ClInSe (P21/c); r²SCAN+rVV10; field gradient Vzz (In): -17.2 ×10²¹ V/m²; field gradient's asymmetry (In): 0.55; quadrupole coupling size (In): 321 MHz; highest NQR line (In): 52.1 MHz; field gradient Vzz (Se): -11.1 ×10²¹ V/m²; field gradient's asymmetry (Se): 0.54
F8MnNa2Tl (C2/m); r²SCAN+U; volume: 13.9 Å³ per atom
Co2AgCu2 (R-3m); SevenNet-0 (machine-learned potential); shear modulus (Hill average): 43.55 GPa; Young's modulus (Hill average): 119.0 GPa; elastic constant C11: 237.6 GPa; elastic constant C12: 135.2 GPa; elastic constant C13: 83.25 GPa; elastic constant C33: 263.6 GPa
SrNiAu11 (C2/m); r2SCAN; states at Fermi level with spin-orbit coupling: 0.32 per eV per atom
Bi2O11Ti4 (P-1), phosphorus at the oxygen position (P_O) (site 5 of 6), 1 in 22; DSH; calculated widest gap near the Fermi level: 1.789 eV; calculated gap between filled and empty levels: 1.789 eV; net spin moment of the cell: 1 μB; largest spin moment on one atom: 0.308 μB [expt.: undoped Bi2O11Ti4 (monoclinic, C2/c): optical gap 3.24 eV (powder, UV-Vis diffuse reflectance)]
Au2Pb contact on c-BN(001); r²SCAN with HSE06 band edges (remark: this method failed its lab check); electron barrier: 4.07 eV; hole barrier: 1.71 eV
B2Pt5 (C2/c); r2SCAN; permittivity at 633 nm (ε1): -2.5; permittivity at 633 nm (ε2): 17
bcc Ra(110)/chalcopyrite CuAlTe2(110) contact; r²SCAN+rVV10 with HSE06 band edges (remark: this method failed a lab check: a barrier's change between two metals on one substrate); electron barrier: 0.671 eV; hole barrier: 1.44 eV
CuNd3Se7Sn (P63); r²SCAN+rVV10; hole mass (in the ab plane): 0.70 m_e; hole mass (along c): 3.5 m_e
AgBaErSe3 (Cmcm), at 300 K; r²SCAN+rVV10; median free path (heat carriers): 25 nm; median speed (heat carriers): 1.8 km/s; median lifetime (heat carriers): 12 ps
C2In2VZr3 (P3m1); r2SCAN (remark: metallic, and in good metals electrons carry most of the heat); electronic thermal conductivity by Wiedemann Franz at 300 K: 25 W/(m K); bulk over shear modulus: 1.39; longitudinal sound speed: 5.87 km/s; transverse sound speed: 3.55 km/s; mean sound speed: 3.93 km/s; Debye temperature: 452 K; minimum lattice thermal conductivity: 1.1 W/(m K)
HfPN3 (C2/c); r2SCAN; elastic constant (C11): 418 GPa; elastic constant (C12): 121 GPa; elastic constant (C13): 110 GPa; elastic constant (C22): 316 GPa; elastic constant (C23): 162 GPa; elastic constant (C33): 452 GPa
CaLiP (P4/nmm); r2SCAN; energy of formation: -1.18 eV per atom
Ge2SSe (Pmc21); r²SCAN+rVV10; volume: 22.4 Å³ per atom
Li12N6Pu (R-3); r²SCAN shifted to the HSE06 gap; calculated onset above band gap: 0.03 eV; onset of direct absorption at 10 per μm: 3.20 eV; direct absorption at 589 nm: 0.00 per μm; efficiency of an ideal solar cell 0.5 μm thick by direct absorption: 9.7 %
Ag2HgS2SnTe2 (C2), lithium at the mercury position (Li_Hg), in the growth that favours it most; r²SCAN+rVV10 with HSE06 band edges; formation energy with Fermi level in mid gap: 0.49 eV